compound  theory  remark  hole barrier [eV]
amorphous Ti0.9Sc0.1O1.95 on monolayer MoTe2  r²SCAN with hybrid band edges  a learned potential made the glass; this method failed its lab check  3.437
largely disordered Y3Nb/amorphous ZrO2 gate stack, with 4.5 interfacial O atoms per nm²  r²SCAN with HSE06 band edges  a learned potential made the glass; doubtful  4.395
crystalline Mo3Zr on amorphous ZrO2  r²SCAN with HSE06 band edges  a learned potential made the glass; doubtful  4.078
crystalline Ti3AlN4/amorphous HfSiO4 gate stack, with 4.5 interfacial O atoms per nm²  r²SCAN with HSE06 band edges  a learned potential made the glass; doubtful  3.576
BaTa/amorphous Al2O3 gate stack  r²SCAN with HSE06 band edges  a learned potential made the glass; doubtful  5.11
largely disordered SrZr/amorphous HfO2 gate stack, with 7 interfacial O atoms per nm²  r²SCAN with HSE06 band edges  a learned potential made the glass; doubtful  4.714
amorphous B0.7Sr0.3O1.35/GaN interface  r²SCAN with hybrid band edges  a learned potential made the glass  1.761
Ni3B(010) [Pnma] contact on Ge4As2Te7(0001) [R-3m]  r²SCAN+rVV10 with HSE06 band edges  this method failed a lab check: a barrier's change between two metals on one substrate  -0.08
Ga3In/amorphous ZrO2 gate stack  r²SCAN with HSE06 band edges  a learned potential made the glass; doubtful  3.895
Ga3Ba/amorphous SiO2 gate stack  r²SCAN with HSE06 band edges  a learned potential made the glass; doubtful  6.433
amorphous Al0.9Pr0.1O1.5/4H-SiC interface  r²SCAN with hybrid band edges  a learned potential made the glass; 4f levels left out  2.968
BiPt/amorphous Al2O3 gate stack  r²SCAN with HSE06 band edges  a learned potential made the glass; doubtful  4.218
crystalline TaVN2/amorphous HfO2 gate stack, with 2 interfacial O atoms per nm²  r²SCAN with HSE06 band edges  a learned potential made the glass; doubtful  3.811
crystalline YZrN2/amorphous Al2O3 gate stack, with 2 interfacial O atoms per nm²  r²SCAN with HSE06 band edges  a learned potential made the glass; doubtful  4.41
largely disordered CaRu/amorphous Al2O3 gate stack, with 7 interfacial O atoms per nm²  r²SCAN with HSE06 band edges  a learned potential made the glass; doubtful  5.25
largely disordered Mg3Mo/amorphous Al2O3 gate stack  r²SCAN with HSE06 band edges  a learned potential made the glass; doubtful  5.036